First-principles data

Sr5N2Se2 (space group C2/m)
functional: r2SCAN and r2SCAN+rVV10
static dielectric constant: 16.1

Rb6AuI5 (space group C2/m)
functional: r2SCAN+rVV10
computed bandgap: 4.19 eV

6H-SiC (0001) contacted by nickel diantimonide
functional: r2SCAN with HSE06 band edges
remark: this method failed its lab check
n-SBH: 1.08 eV
p-SBH: 1.83 eV

Ti9SnO20 (space group C2/m)
functional: r²SCAN
shear modulus: 102 GPa
Young's modulus: 262 GPa
ν: 0.28
mass per unit volume: 4.54 g/cm3
modulus of hydrostatic compression: 195 GPa
universal anisotropy index A^U: 1.1

Zr2MnFe3 (space group P63/mmc)
functional: r²SCAN
remark: metallic, and in good metals electrons carry most of the heat
B/G: 1.63
longitudinal wave velocity: 5.63 km/s
sound velocity v_T (shear mode): 3.27 km/s
Debye velocity: 3.63 km/s
Debye temperature θ_D: 436 K
amorphous limit of the lattice thermal conductivity: 1.1 W/m·K

Rb2ZnNiF6 (space group Fm-3m)
functional: r2SCAN+U
ΔH_f: -2.74 eV/atom

Nb2VW8 (space group C2/m)
functional: r²SCAN
volume per atom: 16.0 Å^3/atom

P63/mmc MoSe2(0001) on F-43m InP(111)A, fit 3
functional: r2SCAN+rVV10
work of separation per unit area: 0.377 J/m^2
shortest nearest-neighbor distance across the interface: 3.24 Å
interfacial dipole shift: -0.166 eV

sulfur trioxide (SO3) (space group P21/c), +2.25% biaxial strain parallel to (001), zero out-of-plane strain
functional: HSE06+D3(BJ)
minimum optical phonon frequency ω_min at the Γ point (imaginary modes negative): 38.31 cm⁻¹

RbIn3O5 (space group Pnma)
functional: r2SCANh
magnetization M: 0.00 μ_B/atom

Ti5Co6Ni (space group Immm)
functional: r²SCAN
volume per atom: 12.8 Å^3/atom

K6PbSe4 (space group P63mc)
functional: r²SCAN
computed smallest direct band-gap energy E_g,dir: 2.14 eV
computed band gap including spin-orbit coupling: 1.95 eV

BaAgScS3 (space group P21/m)
functional: r²SCAN
Ag–S nearest-neighbor distance: 2.49 Å
Sc–S nearest-neighbor distance: 2.56 Å
Ba–S nearest-neighbor distance: 3.14 Å

NaH2As3O9 (space group P-1)
functional: r²SCAN
incompressibility: 42 GPa

MgCd3Te4 (space group I-42m), temp. 300 K
functional: r2SCAN+rVV10
lattice heat conductivity: 4.0 W/m·K
lattice thermal conductivity without isotope scattering: 4.0 W/m·K
κ_L at 100 nm grain size: 1.8 W/m·K
phonon thermal diffusivity D_ph: 3.4 mm²/s
volumetric heat capacity at constant volume: 1.17 MJ/(m³ K)
mode-heat-capacity-weighted average anharmonic linewidth as a percentage of frequency: 1.9

CoWN2 (space group P63/mmc), neutral V_{N}
functional: r²SCAN
change in total supercell magnetisation on introducing a vacancy: 0.89 μ_B